HSE predicts that Pa2Br8Cl (C2/m) has a maximum absolute local magnetic moment on Pa (atomic-sphere integration) of 0.49 μB. HSE predicts that MgMn2O4 (I4_1/amd) has a maximum absolute local magnetic moment on Mn (atomic-sphere integration) of 3.33 μB. HSE gives AgSnSiSe4 (I-4) a maximum absolute local magnetic moment on Sn (atomic-sphere integration) of 0.14 μB and a maximum absolute local magnetic moment on Se (atomic-sphere integration) of 0.10 μB. HSE predicts that Rb2Mn(SeO4)2·6H2O (P21/c) has a maximum absolute local magnetic moment on Mn (atomic-sphere integration) of 4.28 μB. HSE predicts that RhSnF6 (P-1) has a maximum absolute local magnetic moment on Rh (atomic-sphere integration) of 0.71 μB. HSE gives Ba2CuMgMn2F14 (P-1) a maximum absolute local magnetic moment on Mn (atomic-sphere integration) of 3.26 μB and a maximum absolute local magnetic moment on Cu (atomic-sphere integration) of 0.82 μB. HSE gives KFe(SO4)2 (P-3) a maximum absolute local magnetic moment on Fe (atomic-sphere integration) of 4.11 μB. HSE predicts that Cr(NH3)2HP2O7·3H2O (P-1) has a maximum absolute local magnetic moment on Cr (atomic-sphere integration) of 2.46 μB. HSE predicts that Ni8RhS8 (Fm-3m) has a maximum absolute local magnetic moment on Ni (atomic-sphere integration) of 1.24 μB, a maximum absolute local magnetic moment on S (atomic-sphere integration) of 0.25 μB and a maximum absolute local magnetic moment on Rh (atomic-sphere integration) of 0.15 μB. HSE gives C32H32CuN2O10 (P-1) a maximum absolute local magnetic moment on Cu (atomic-sphere integration) of 0.71 μB. HSE predicts that TlAc2OsO8 (P-1) has a maximum absolute local magnetic moment on Os (atomic-sphere integration) of 0.39 μB. HSE predicts that MgV6O15 (P1) has a maximum absolute local magnetic moment on V (atomic-sphere integration) of 0.71 μB. HSE predicts that KSrMoF6 (P-31c) has a maximum absolute local magnetic moment on Mo (atomic-sphere integration) of 1.76 μB. HSE gives Be2FeF6 (C2/c) a maximum absolute local magnetic moment on Fe (atomic-sphere integration) of 3.46 μB. HSE gives K4IrO6 (R-3c) a maximum absolute local magnetic moment on O (atomic-sphere integration) of 0.38 μB and a maximum absolute local magnetic moment on Ir (atomic-sphere integration) of 0.29 μB. HSE predicts that MgPaF6 (I4/m) has a maximum absolute local magnetic moment on Pa (atomic-sphere integration) of 0.79 μB. HSE predicts that BiCrF6 (R-3) has a maximum absolute local magnetic moment on Cr (atomic-sphere integration) of 2.44 μB. HSE gives CsMgZnF6 (Imma) a maximum absolute local magnetic moment on Zn (atomic-sphere integration) of 0.32 μB and a maximum absolute local magnetic moment on F (atomic-sphere integration) of 0.17 μB. HSE predicts that Cs2AgCaF6 (P4/mmm) has a maximum absolute local magnetic moment on Ag (atomic-sphere integration) of 0.64 μB and a maximum absolute local magnetic moment on F (atomic-sphere integration) of 0.10 μB. HSE gives rhombohedral LaNiO3 a maximum absolute local magnetic moment on Ni (atomic-sphere integration) of 1.19 μB. HSE predicts that NaRh2O4 (Pnma) has a maximum absolute local magnetic moment on Rh (atomic-sphere integration) of 0.29 μB and a maximum absolute local magnetic moment on O (atomic-sphere integration) of 0.27 μB. HSE predicts that MnPa6Cl15 (Fmm2) has a maximum absolute local magnetic moment on Mn (atomic-sphere integration) of 1.66 μB and a maximum absolute local magnetic moment on Pa (atomic-sphere integration) of 1.04 μB. HSE predicts that Ca3Fe2Ga2O10 (Pc) has a maximum absolute local magnetic moment on Fe (atomic-sphere integration) of 3.30 μB and a maximum absolute local magnetic moment on O (atomic-sphere integration) of 0.14 μB. HSE predicts that ZnFe(CO3)2 (P-1) has a maximum absolute local magnetic moment on Fe (atomic-sphere integration) of 3.51 μB.